DFT results

r2SCAN gives NbPdCu₄ (No. 216) a resistivity at 300 K of 49.2 μΩ cm. HSE06 gives SrAmTiO₄ (No. 107) a calculated least direct gap of 0.85 eV. r2SCAN + SOC gives MgAu₂O₄ (No. 88) a undoped conductivity over relaxation time (900 K) of 0.00050 ×10¹⁸ per Ω m s. r2SCAN+rVV10 predicts that Rb₃CeHo₃Se₈ (No. 166) has a distance to the next valence band of 0.00 eV. r2SCAN+DMFT at 600 K with a fixed double counting gives τ-MnAl (P4/mmm) a magnetic ions' share of the states at the poorer edge of the gap by DMFT, taken as 0 if there is no gap or a wide band sets it of 0.00 % and a mean lasting moment of the Mn atoms by DMFT of 2.35 μB. r2SCAN+U predicts that Sr₂MnSi₂O₇ (No. 113) (absolute temperature 300 K) has a lattice thermal conductivity of 1.6 W/(m K), an isotopically pure lattice thermal conductivity of 1.6 W/(m K), a lattice thermal conductivity in 100 nm grains of 1.3 W/(m K), a lattice thermal diffusivity of 0.75 mm²/s, an isochoric heat capacity of 2.09 MJ/(m³ K) and a heat capacity weighted anharmonic linewidth percent of frequency of 4.7. r2SCAN predicts that La₃YIr₈ (No. 160) has a mean Bader basin volume (La) of 18.6 Å³, a mean Bader basin volume (Y) of 14.1 Å³ and a mean Bader basin volume (Ir) of 19.4 Å³. r2SCAN gives Cu3Au-type PtCu₃ a resistivity at 300 K of 3.2 μΩ cm. Measurements on it find a resistivity of 2.7 μΩ cm (298 K, ordered, phonon part only). r2SCAN+rVV10 with HSE06 band edges predicts that the Nb (110)/baddeleyite-type HfO₂ (1̄11) interface has an electron barrier of 1.66 eV. r2SCAN+U shifted to the HSE06 gap predicts that CrZrTaO₆ (No. 102) has a refractive index at 589 nm (across c) of 2.16 and a refractive index at 589 nm (along c) of 2.28. r2SCAN gives Sb_Ge substitutional impurity at the NiGe(001)∥Ge(001) interface (impurity sheet density 1.03×10¹⁴ cm⁻²) (remark: the contact is strongly strained; the reference site may not be converged; an idealized interface; this method failed its lab check) a segregation energy (from the interior of Ge) of -1.13 eV, a segregation energy (from the interior of NiGe) of -0.69 eV and a partition energy (inside NiGe less inside Ge) of -0.44 eV. SCAN predicts that ZnInAlSe3Te (P1) has a calculated smallest direct gap of 1.669 eV. r2SCAN+rVV10 with HSE06 band edges predicts that the PbClF (001)/Cu₂CdGeSe₄ (001) interface has a valence offset (film less substrate) of -2.69 eV and a conduction offset (film less substrate) of 0.771 eV. rev-vdW-DF2 predicts that Ba₂SrMg (No. 216) has a formation energy of 0.03 eV per atom. rMS-RPBEl gives Al2TeS4 (C2/m) (+1.5% shear strain between [010] and [100]) a mean electron effective mass of 0.47 electron masses. r2SCAN+rVV10 predicts that C₂₈H₂₂Cl₂N₂ (No. 2) has a mean Bader charge (C) of 0.05 e, a mean Bader charge (H) of 0.13 e, a mean Bader charge (N) of -1.38 e and a mean Bader charge (Cl) of -0.77 e.